Computed values

When Br5 Eu1 Rb2 (space group Pnma) is calculated with r2SCAN+rVV10, the local magnetic moment on Eu is 6.31 μ_B.
We ran r2SCAN+U+rVV10 on Cr3 I7 Se1 (space group P3m1) and found that its local magnetic moment on Cr is 3.11 μ_B and its local magnetic moment on Se is -0.26 μ_B.
When Fr2NaCeF6 (space group Fm-3m) is calculated with r2SCAN+U, the local magnetic moment on Ce is 0.93 μ_B.
We ran r2SCAN on RbCeRuH6 (space group F-43m) and found that its local magnetic moment on Ce is 0.98 μ_B.
We ran r2SCAN+rVV10 on C5H11CoNO7S (space group P2_1) and found that its local magnetic moment on Co is 2.56 μ_B.
We ran r2SCAN+rVV10 on Au1 Ni1 Te4 (space group P2/m) and found that its local magnetic moment on Ni is 0.29 μ_B.
We ran r2SCAN+U on Al1 Cr1 F6 In1 (space group C2) and found that its local magnetic moment on Cr is 3.15 μ_B.
We ran r2SCAN+U on Cu1 Fe2 O24 P6 Ti3 (space group P1) and found that its local magnetic moment on Cu is -0.76 μ_B.